## CaGdAlO4 in C2/m
DFT (PBE) results
energy relative to competing phases: 21 meV atom⁻¹

## Si$_5$Te$_8$I$_2$Br$_2$ in P1
r2SCAN+D4 results
energy relative to competing phases: 31 meV atom⁻¹

## CdFeO$_3$ in P-1
r2SCAN+U results
energy relative to competing phases: 74 meV atom⁻¹

## LaVGe in I4/mmm
DFT (r2SCAN) results
energy relative to competing phases: 103 meV atom⁻¹
total DOS at the Fermi energy: 0.31 per eV per atom

## MnGaSi in P4/nmm
DFT (r2SCAN) results
energy relative to competing phases: 50 meV atom⁻¹
total DOS at the Fermi energy: 0.31 per eV per atom

## Mn$_3$SbN in P-4m2
DFT (r2SCAN) results
remark: with spin-orbit coupling
energy relative to competing phases: 31 meV atom⁻¹

## BiCl$_3$ in P6$_3$/m
optB86b-vdW results
energy relative to competing phases: 15 meV atom⁻¹

## NaBiS$_2$ in C2
HSE06+D3 results
energy relative to competing phases: 14 meV atom⁻¹

## KAuH$_2$ in R-3m
DFT (r2SCAN) results
energy relative to competing phases: 15 meV atom⁻¹

## Pt$_3$GeSi$_5$ in Imm2
DFT (r2SCAN) results
energy relative to competing phases: 65 meV atom⁻¹
total DOS at the Fermi energy: 0.26 per eV per atom

## Si2H5Cl3 in P1
r2SCAN+D4 results
energy relative to competing phases: 1 meV atom⁻¹

## Zn(NH$_3$)CN$_2$ in P2$_1$2$_1$2$_1$
r2SCAN+rVV10 results
energy relative to competing phases: 8 meV atom⁻¹

## MgZn3Ti2O8 in Cc
DFT (r2SCAN) results
energy relative to competing phases: 19 meV atom⁻¹

## RbLuMg2Se4 in R-3m
r2SCAN+rVV10 results
energy relative to competing phases: 40 meV atom⁻¹

## PtP$_2$H$_2$ in Pbca
r2SCAN+rVV10 results
energy relative to competing phases: 88 meV atom⁻¹

## La$_2$AsH$_3$ in P-3m1
DFT (r2SCAN) results
energy relative to competing phases: -22 meV atom⁻¹

## AgOsO2Cl2 in Amm2
DFT (r2SCAN) results
energy relative to competing phases: 37 meV atom⁻¹

## PbIBr in Pnma
r2SCAN+rVV10 results
energy relative to competing phases: 6 meV atom⁻¹

## alpha-PbF$_2$
DFT (r2SCAN) results
energy relative to competing phases: 27 meV atom⁻¹
cohesive energy of the solid: 4.06 eV atom⁻¹
measured: cohesive energy 244.2 kcal/mol, or 3.53 eV per atom (PbCl2 type)

## LaBC$_3$ in Pbam
DFT (PBE) results
energy relative to competing phases: 57 meV atom⁻¹
cohesive energy of the solid: 7.02 eV atom⁻¹
total DOS at the Fermi energy: 0.23 per eV per atom

## S$_3$O$_8$ in P1
r2SCAN+rVV10 results
energy relative to competing phases: 40 meV atom⁻¹

## RuIrVO$_6$ in P4$_2$nm
DFT (r2SCAN) results
energy relative to competing phases: 32 meV atom⁻¹
total DOS at the Fermi energy: 0.21 per eV per atom

## SnCl$_2$ in Cm
r2SCAN+rVV10 results
energy relative to competing phases: 16 meV atom⁻¹
cohesive energy of the solid: 3.23 eV atom⁻¹
measured: SnCl2 (Pnma): cohesive energy 870.6 kJ/mol (standard enthalpy of atomisation at 298 K)

## LiZnP in P6$_3$mc
r2SCAN+rVV10 results
energy relative to competing phases: 37 meV atom⁻¹